Simulation summary

[PET-OMat-S (machine-learned potential)] Al₃Te₄ [C2/m]: unit cell volume = 380.4 Å³, number of atoms in the cell = 14
[r2SCAN+rVV10] AgBaSb [P-62m]: unit-cell volume (Z = 3) = 269.1 Å³
[r2SCAN+rVV10] PuAg₂Rb₂Se₄ [C2/m]: volume of the unit cell = 498.6 Å³, number of atoms in the cell = 18, volume per atom = 27.70 Å³
[MS2] orthorhombic palladium disulfide: cell volume = 245.9 Å³, number of formula units Z = 4, volume per atom = 20.49 Å³
[PBE+rVV10L] rock salt argentous fluoride: conventional cell volume = 122.3 Å³, number of atoms in the cell = 8, volume per atom = 15.29 Å³
[r²SCAN] RuCrV [P3m1]: volume of the unit cell (6 atoms) = 79.50 Å³, volume per atom = 13.25 Å³
[r2SCAN+rVV10] KPrSe2 [R-3m]: unit-cell volume (hexagonal axes) = 372.4 Å³, number of formula units Z = 3
[MACE-MPA-0 (machine-learned potential)] BeCd₅S₃Te₃ [Cm]: unit-cell volume = 682.8 Å³, number of formula units Z = 2
[SevenNet-0 (machine-learned potential)] CoAl (cobalt monoaluminide) [P2₁3]: conventional cell volume = 96.94 Å³, number of atoms in the cell = 8, volume per atom = 12.12 Å³
[r²SCAN] Ru₂SrBGe₂ [P4/mmm]: unit-cell volume (Z = 1) = 99.22 Å³, volume per atom = 16.54 Å³
[rigid-ion Morse (force field)] BaSr2Ti3O9 [P4/mmm]: cell volume = 184.9 Å³, number of atoms in the cell = 15, volume per atom = 12.32 Å³
[PET-OMAD-S (machine-learned potential)] Li2Al2SeS3 [P1]: unit cell volume = 162.6 Å³, number of atoms in the cell = 8, volume per atom = 20.32 Å³
[PBEsol] WZnN₂ [P6₃mc]: cell volume (8 atoms) = 83.58 Å³, volume per atom = 10.45 Å³
[MACE-MPA-0+D3(BJ) (machine-learned potential)] Zr₅SiN₈ [R-3m]: cell volume V (hexagonal axes) = 528.9 Å³, number of atoms in the cell = 42, volume per atom = 12.59 Å³
[PBEsol] TiSi [Cmmm]: unit-cell volume = 56.48 Å³, number of formula units Z = 2
[SevenNet-0 (machine-learned potential)] Cd₅Se₄Te [R3m]: volume of the conventional unit cell (hexagonal axes) = 933.9 Å³, number of formula units Z = 3
[MACE-MPA-0 (machine-learned potential)] SiGeO₄ [P2₁/c]: unit-cell volume = 106.4 Å³, number of formula units Z = 2
[PET-OMat-S (machine-learned potential)] Co₄AlTa [F-43m]: unit-cell volume (Z = 4) = 291.9 Å³
[optB88-vdW] Ti2TaMoC4 [P2/m]: volume of the unit cell = 84.03 Å³, number of atoms in the cell = 8
[revPBE+D3(BJ)] AlAuRb₂F₆ [Fm-3m]: unit-cell volume = 664.7 Å³, number of formula units Z = 4
[HSE06] alpha-strontium metasilicate [C2/c]: unit cell volume = 898.2 Å³, number of atoms in the cell = 60, volume per atom = 14.97 Å³
[PET-OMat-S (machine-learned potential)] NbBGe₂ [R3m]: cell volume (hexagonal axes) = 186.9 Å³, number of atoms in the cell = 12
[r²SCAN] InMg₄ [Imma]: unit cell volume (Z = 4) = 449.4 Å³
[PBE] InSe (indium(II) selenide) [P6₃/mmc]: volume of the conventional unit cell (4 atoms) = 104.7 Å³